compound, space group, method, cell volume V (Z = 2) [Å³], volume per atom [Å³]
monoclinic SrGdO4, "Cm, #8", DFT (PBEsol), 176.5, 14.71